Ti$_6$Ta$_2$CN$_7$ [R$\bar{3}$m]; r2SCAN meta-GGA; magnetization M 0.00 μ_B/atom
Li$_2$PdH$_6$ (lithium palladium hydride) [Fm$\bar{3}$m]; DFT-LDA; V/N 7.5 Å3/atom
intermetallic Sc$_3$Pd$_2$Zn [P4/mmm], (110) surface plane, 9.3 Å slab; r²SCAN-L; theoretical energy gap 0.00 eV
Mg10Si3O14(OH)4 [Pnn2]; BEEF-vdW; polycrystalline shear modulus G 87.9 GPa; E$_{iso}$ 216 GPa; ν$_{iso}$ 0.232; elastic constant C$_{11}$ 257 GPa; elastic constant C$_{12}$ 59.2 GPa; elastic constant C$_{13}$ 82.5 GPa; vs lab value: Mg10Si3O14(OH)4 (superhydrous B, Pnnm): shear modulus 96.99 GPa (Hill average of single-crystal elastic constants), Poisson's ratio 0.24 (Hill average of single-crystal elastic constants)
GaAl$_5$As$_3$Sb$_3$ [Cm], neutral vacant Sb site (Va$_{\mathrm{Sb}}$) (site 3 of 3), 24-atom simulation cell; PBEsol+D3(BJ) (remark: doubtful); total magnetization of the cell 0.344 Bohr magnetons; maximum local spin moment 0.097 Bohr magnetons
monoclinic zirconium oxide [P2$_1$/c], Cu at an interstitial site (Cu$_{\mathrm{i}}$), at the chemical potential limit most favorable to the defect; r²SCAN with HSE06 band edges (remark: further charges may be stable); defect formation energy at mid-gap 2.13 eV
Li$_7$IrO$_6$ (lithium iridium oxide) [R3]; r2SCAN meta-GGA; electron density-of-states effective mass 17 m₀; conduction band effective density of states N$_c$ at 300 K 1.8e+21 per cm³; energy offset of the next same-spin conduction band 0.01 eV; valence-band hole effective mass 7.1 m₀; effective hole mass for density of states calculations 9.5 m₀; VB effective density of states at 300 K 7.3e+20 per cm³
Ba$_2$Ir$_3$PtSb$_4$ (barium iridium platinum antimonide) [P$\bar{4}$m2]; r2SCAN meta-GGA; enthalpy of formation -0.65 eV per atom
Cs$_3$RbPb$_5$Po(CO$_3$)$_4$F$_4$ [R3m]; PBE0; V/N 19.7 Å3/atom
B$_2$CS [I$\bar{4}$2d]; r2SCAN meta-GGA; maximum polar-mode LO frequency ω$_{LO}$ 1064 cm^-1
Li$_2$MgSbS$_4$ [Imma]; r2SCAN meta-GGA; lightness (L*) 55; redness (a*) -2; CIELAB yellow-blue coordinate b* -2; chroma C* 3
tetradymite-type Bi$_2$TeSe$_2$, H at an interstitial site (H$_{\mathrm{i}}$); DD-RSH-CAM (remark: further charges may be stable); (+/-) transition level above the valence band 0.98 eV; (+/-) transition level below the conduction band 0.10 eV
MgNi2AsO6 [P1]; r²SCAN+U; first-order pressure coefficient of the electronic gap 2.1 meV/GPa; theoretical change in band gap per unit volumetric strain -0.40 eV; theoretical change in the smallest direct energy gap per unit volumetric strain -0.63 eV; slope of ln(magnetic moment) vs. ln(volume) 0.48; K 187 GPa
TlPt$_2$Se$_3$ (thallium platinum selenide) [P$\bar{3}$m1]; r²SCAN+rVV10; V/N 23.0 Å3/atom
HgSnSTe [I-4m2]; r²SCAN+rVV10; mean density of states in a window of roughly ±0.2 eV centred on E$_F$ 0.269 states/eV per atom
Ba$_4$AlGe$_3$ (barium aluminum germanide) [Pmm2]; r2SCAN meta-GGA; magnetization M 0.09 μ_B/atom
MoP (10$\bar{1}$0)/Cu$_2$ZnSiS$_4$ (110) stack; r²SCAN+rVV10; minimum distance across the interface d$_{min}$ 2.24 Å; potential step due to the interface dipole 0.664 eV
RuTeSe [P2$_1$/c]; r²SCAN shifted to the HSE06 gap; theoretical absorption edge offset above E$_g$ 0.65 eV; threshold energy for direct absorption of 10 per micrometer 2.10 eV; absorption coefficient at 589 nm from direct transitions 10 per μm; ideal solar cell efficiency for a 0.5 μm thick absorber with direct absorption only 15.1 %
CuAg$_3$V$_4$O$_{12}$ (copper silver vanadium oxide) [Immm], (001) plane strained biaxially by -3%; DFT (PBEsol); lattice constant a 7.118 Å; lattice parameter b 7.119 Å; c-axis lattice parameter 7.630 Å; volumetric mass density 6.725 g/cm³; mean nearest-neighbour distance 1.935 Å; d$_{min}$(Cu–first shell) 1.961 Å
SrPbSO$_6$ [P312]; PET-OMat-S (machine-learned potential); bulk modulus B 88 GPa
YIr$_6$Ge$_3$Si [P$\bar{6}$m2]; r2SCAN meta-GGA; imaginary part of the interband dielectric function at 3 eV 19; imaginary part of the interband dielectric function at 5 eV 11
hafnium orthosilicate [Cmmm]; DFT (PBEsol); softest optical mode frequency at q = 0 (negative if unstable) 141.8 cm^-1; ε$_∞$ (isotropic average) 4.319; n$_{avg}$ (long-wavelength limit, mean over directions) 2.078; vs lab value: HfSiO4 (phase not stated): electronic permittivity 3.8
intermetallic Cu$_3$Cd [Pm$\bar{3}$m], fixed Au$_3$Cd cell; WC (remark: doubtful); average v$_F$ 10.16 10⁵ m/s
Cu7Ag [I4/mmm]; r2SCAN meta-GGA; phonon free energy at 50 K 29 meV atom⁻¹; phonon free energy at 100 K 26 meV atom⁻¹; phonon free energy at 200 K 7 meV atom⁻¹; phonon free energy at 298 K -23 meV atom⁻¹; phonon free energy at 600 K -157 meV atom⁻¹; phonon free energy at 1000 K -396 meV atom⁻¹